Calculated properties

At the Boltzmann equation in r²SCAN, with Se's mass set to 120 level, Pt1 Se1 (space group #84) (temperature: 300, mass of: Se, mass: 120.0) shows a share of the lattice thermal conductivity that is tunnelling between modes at 300 K by the Boltzmann equation in r2SCAN, with one element's mass changed of 0.86 %, a share of the heat-carrying phonons' scattering that is by four-phonon collisions at 300 K by the Boltzmann equation in r2SCAN, with one element's mass changed of 7.8 %, a free path beyond which half of the heat is carried at 300 K by the Boltzmann equation in r2SCAN, with one element's mass changed of 209.4 nm, a lattice thermal conductivity along a at 300 K by the Boltzmann equation in r2SCAN, with one element's mass changed of 15.17 W/(m K), a lattice thermal conductivity along b at 300 K by the Boltzmann equation in r2SCAN, with one element's mass changed of 15.17 W/(m K) and a lattice thermal conductivity along c at 300 K by the Boltzmann equation in r2SCAN, with one element's mass changed of 12.25 W/(m K).
At the r²SCAN level, Ag3 Cu1 Pd6 Sb2 (space group #8) (remark: doubtful: it includes the strain energy of another functional's geometry) shows an energy of mixing from Pd3Ag2Sb and Pd3Cu2Sb in the Cmmm structure of 14.12 meV/atom.
According to r²SCAN, Ga10 Nd3 Ni1 (space group #47) has a states at the Fermi level per eV per atom of its element (Nd 5d) of 0.50, a states at the Fermi level per eV per atom of its element (Ni 3d) of 0.20, a states at the Fermi level per eV per atom of its element (Ga 4s) of 0.020 and a states at the Fermi level per eV per atom of its element (Ga 4p) of 0.14.
At the r²SCAN level, AlB2-type TaB₂ (space group #191) (at 600 K) (remark: metallic, and in good metals electrons carry most of the heat; by r2SCAN, their part is 62 W/(m K) at 300 K; the lattice part leaves out scattering by electrons, so may be too high) shows a lattice thermal conductivity of 19 W/(m K), an isotopically pure lattice thermal conductivity of 20 W/(m K), a lattice thermal conductivity in 100 nm grains of 14 W/(m K), a lattice thermal diffusivity of 4.6 mm²/s, an isochoric heat capacity of 4.02 MJ/(m³ K) and a heat capacity weighted anharmonic linewidth percent of frequency of 1.3.
At the r²SCAN with HSE06 band edges level, the Si_Mg defect in chalcopyrite MgSiAs₂ (space group #122) shows a zero phonon line (hole capture at charge +1) of 0.95 eV, a relaxation energy (hole capture at charge +1) of 0.34 eV, a mean phonon energy (hole capture at charge +1) of 28 meV, a lower bound on the Huang Rhys factor (hole capture at charge +1) of 12.2, a classical barrier to nonradiative capture (hole capture at charge +1) of 0.27 eV and an emission peak if radiative (hole capture at charge +1) of 0.61 eV.
At the r²SCAN level, YGa2 (space group P6/mmm) shows a highest mode slope of 4.1 cm-1/GPa, a highest mode Gruneisen parameter of 1.17, a least Gruneisen parameter of modes from 50 cm-1 of 1.17 and a bulk modulus of 79 GPa.
According to r²SCAN, the (010) surface of La4 O7 Pd1 (space group #12) (outermost layer La4 O7 Pd1, subsurface La4 O7 Pd1, from the bulk band edges) has a surface electron affinity of 3.27 eV.
According to HSE06, Ag3 F3 O3 Se1 (space group #146) has a calculated band gap of 1.02 eV.
At the r²SCAN level, Zn4PdO5 (space group P42/mmc) shows a bulk modulus of 156 GPa.
According to r²SCAN+rVV10 with HSE06 band edges, the Br_Se defect in P6 Sb4 Se18 (space group #14) (site 4e at 0.43 0.14 0.38) has a transition level above valence band (+1/-1) of 1.29 eV and a transition level below conduction band (+1/-1) of 0.78 eV.
At the r²SCAN level, Au2 Bi1 Ca8 (space group #12) shows a states at the Fermi level of 0.54 per eV per atom.
According to r²SCAN+rVV10, MgZnSe2 (space group P3m1) has a nearest neighbours (Zn–Se) of 2.45 Å and a nearest neighbours (Mg–Se) of 2.52 Å.
At the MACE-MPA-0 (machine-learned potential) level, S1 Sb4 Se7 Si1 (space group #160) shows a formation energy of -0.28 eV/atom.
At the r²SCAN+rVV10 level, melt-quenched amorphous Ge–Sb–Se (15 at.% Ge, 35 at.% Sb and 50 at.% Se) (remark: a learned potential made the glass; this method failed its lab check; its conductivities tend to be low) shows a Allen-Feldman thermal conductivity at 300 K of 0.161 W/(m K) and a thermal diffusivity at 300 K of 0.121 mm²/s.
According to r²SCAN+rVV10, the cubic Cs₂PbCl₆(100)/cubic ScN(100) interface has a work of separation of 0.275 J/m², a shortest distance across of 2.76 Å and an interface dipole of 0.599 eV.
At the HSE06 level, Mg3Hf2TiIr3Ga3 (space group Imm2) shows a volume of 15.7 Å³/atom.
At the r²SCAN level, Hf1 O8 Ta2 Ti1 (space group #10) (at 7.5 GPa) shows a longest distance from Hf to its first shell of neighbours of 2.064 Å and a change in volume of -3.097 %.
At the r²SCAN level, AlTaO4 (space group Pnc2) shows a rms displacement along one axis at 298 K (Al) of 0.066 Å, a rms displacement along one axis at 298 K (Ta) of 0.054 Å and a rms displacement along one axis at 298 K (O) of 0.067 Å.
At the r²SCAN level, topaz-type Al₂GeO₄F₂ (at 600 K) shows a lattice thermal conductivity (a) of 9.6 W/(m K), a lattice thermal conductivity (b) of 9.3 W/(m K) and a lattice thermal conductivity (c) of 9.6 W/(m K).
At the optB88-vdW level, Fe4 Mn1 (space group #12) (+3.6% biaxial strain in the (001) plane) shows a density of states within about 0.2 eV of the Fermi level of 0.972 states/eV per atom, a spin polarisation near the Fermi level of 36.08 % and a largest spin moment on one atom of 2.227 μB.
According to r²SCAN+rVV10, Ag2 Br9 Mg1 Rb3 (space group #164) has an interband ε2 (3 eV) of 0.04 and an interband ε2 (5 eV) of 0.61.
According to r²SCAN+rVV10, the cubic Fe(110)/4H SiC(101̄0) interface has a shortest distance across of 2.02 Å and an interface dipole of 0.18 eV.
According to r²SCAN, CsCaYF6 (space group Imma) has an energy above hull of 92 meV/atom, a cohesive energy of 5.34 eV/atom and a density of 3.18 g/cm³.
At the r²SCAN+U level, F7 Mn1 Rb3 (space group #127) shows an energy above hull of 0.0 meV/atom and a density of 3.93 g/cm³.
According to r²SCAN, N3 Sc1 W1 (space group #11) has an elastic constant (C11) of 276 GPa, an elastic constant (C12) of 71.9 GPa, an elastic constant (C13) of 29.7 GPa, an elastic constant (C22) of 257 GPa, an elastic constant (C23) of 64.8 GPa and an elastic constant (C33) of 167 GPa.
According to r²SCAN, Ba2Ag3Ga (space group Imm2) has a states at the Fermi level per eV per atom of its element (Ba 5d) of 0.72, a states at the Fermi level per eV per atom of its element (Ag 4d) of 0.039, a states at the Fermi level per eV per atom of its element (Ga 4s) of 0.040 and a states at the Fermi level per eV per atom of its element (Ga 4p) of 1.31.
At the r²SCAN+rVV10 level, NbPdTe5 (space group Pnma) shows a states at Fermi level with spin-orbit coupling of 0.27 per eV per atom.
According to PBEsol, post-perovskite MnGeO₃ (remark: not the ground state) has a magnetic moment of 1.00 μB/atom.
At the r²SCAN+rVV10 level, Ba1 O2 Pb1 (space group #15) shows a magnetic moment of 0.00 μB/atom.
According to r²SCAN+rVV10, Al1 C1 O1 Y1 (space group #186) has a formation energy of -1.88 eV/atom.
According to BLYP, Al6 Ba1 Pt1 (space group #123) has a density of states within about 0.2 eV of the Fermi level of 0.313 states/eV per atom.
According to r²SCAN+rVV10, Al6 K1 N5 O2 (space group #115) has a formation energy of -1.95 eV/atom.